Computed values

With MACE-MPA-0 (machine-learned potential), we obtain for BiK2Na (space group P6_3/mmc) a unit cell volume (Z = 2) of 327.1 Å³.

Calculations on Cu9S5 (space group R-3m) with r2SCAN+rVV10 yield a cell volume V (hexagonal axes, Z = 3) of 609.0 Å³.

With AM05, we obtain for Hf2InO7Y (space group C2) a unit-cell volume of 343.3 Å³ and a number of atoms in the cell of 22.

With LDA, we obtain for HfO6Pb2Zr (space group P4/mmm) a cell volume V of 136.9 Å³ and a number of formula units Z of 1.

Calculations on F2OPb2 (space group C2/m) with r2SCAN+rVV10 yield a unit cell volume (Z = 4) of 389.3 Å³.

Calculations on CrMoPt2Ti4 (space group P4/mmm) with PBEsol yield a unit-cell volume of 118.1 Å³ and a number of formula units Z of 1.

Calculations on ordered Hf0.5Zr0.5TiN (space group P2_1) with PBE yield a unit-cell volume of 169.8 Å³, a number of atoms in the cell of 12 and a volume per atom of 14.15 Å³.

With r²SCAN, we obtain for EuLiSe3Y (space group C2/m) a conventional cell volume (Z = 4) of 596.9 Å³ and a volume per atom of 24.87 Å³.

Calculations on AsBNb2 (space group P6_3/mmc) with PBEsol yield a unit cell volume of 116.4 Å³ and a number of atoms in the cell of 8.

With SevenNet-l3i5 (machine-learned potential), we obtain for Al2O6ScY (space group I-42m) a volume of the conventional unit cell of 199.2 Å³, a number of formula units Z of 2 and a volume per atom of 9.960 Å³.

Calculations on ordered Al0.8Ga0.2P0.8As0.2 (space group Imm2) with GFN1-xTB (tight binding) yield a unit cell volume of 432.7 Å³, a number of atoms in the cell of 20 and a volume per atom of 21.63 Å³.

With r2SCAN+U, we obtain for Cd2CuO3 (space group P2_1/c) a cell volume V of 142.8 Å³, a number of formula units Z of 2 and a volume per atom of 11.90 Å³.